DFT results

DFT-r2SCAN predicts that BaSr2Au2 (P21/m) has a C_abs/V of a small sphere in water (400–700 nm) of 45 μm²/μm³ and a C_abs/V of a small sphere in water (700–1350 nm) of 6.9 μm²/μm³.
DFT-r2SCAN gives Bi1 S2 Zr1 (C2/c, no. 15) a C_abs/V of a small sphere in water (400–700 nm) of 24 μm²/μm³ and a C_abs/V of a small sphere in water (700–1350 nm) of 11 μm²/μm³.
DFT-r2SCAN gives Mo3 Rb1 Se3 (P63/m, no. 176) a C_abs/V of a small sphere in water (400–700 nm) of 5.6 μm²/μm³ and a C_abs/V of a small sphere in water (700–1350 nm) of 0.99 μm²/μm³.
DFT-r2SCAN predicts that skutterudite SrRu4Sb12 has a C_abs/V of a small sphere in water (400–700 nm) of 6.4 μm²/μm³ and a C_abs/V of a small sphere in water (700–1350 nm) of 2.9 μm²/μm³.
DFT-r2SCAN gives PdPtAuSn (I-4m2) a C_abs/V of a small sphere in water (400–700 nm) of 19 μm²/μm³ and a C_abs/V of a small sphere in water (700–1350 nm) of 7.3 μm²/μm³.
DFT-r2SCAN predicts that Pt3 Zn2 Zr1 (P-3m1, no. 164) has a C_abs/V of a small sphere in water (400–700 nm) of 19 μm²/μm³ and a C_abs/V of a small sphere in water (700–1350 nm) of 4.6 μm²/μm³.
DFT-r2SCAN gives La2 Pd1 Rh2 (Immm, no. 71) a C_abs/V of a small sphere in water (400–700 nm) of 11 μm²/μm³ and a C_abs/V of a small sphere in water (700–1350 nm) of 4.6 μm²/μm³.
DFT-r2SCAN predicts that As1 Si1 Ta1 (P4/nmm, no. 129) has a C_abs/V of a small sphere in water (400–700 nm) of 6.7 μm²/μm³ and a C_abs/V of a small sphere in water (700–1350 nm) of 3.8 μm²/μm³.
DFT-r2SCAN gives B1 C2 Nb4 (Cmcm, no. 63) a C_abs/V of a small sphere in water (400–700 nm) of 13 μm²/μm³ and a C_abs/V of a small sphere in water (700–1350 nm) of 3.8 μm²/μm³.
DFT-r2SCAN predicts that Ba2 In1 Zn7 (P-4m2, no. 115) has a C_abs/V of a small sphere in water (400–700 nm) of 21 μm²/μm³ and a C_abs/V of a small sphere in water (700–1350 nm) of 5.1 μm²/μm³.
DFT-r2SCAN predicts that Au3 Hf2 Pt1 (P4mm, no. 99) has a C_abs/V of a small sphere in water (400–700 nm) of 8.8 μm²/μm³ and a C_abs/V of a small sphere in water (700–1350 nm) of 5.4 μm²/μm³.
DFT-r2SCAN gives La2CuN (Cmcm) a C_abs/V of a small sphere in water (400–700 nm) of 27 μm²/μm³ and a C_abs/V of a small sphere in water (700–1350 nm) of 8.1 μm²/μm³.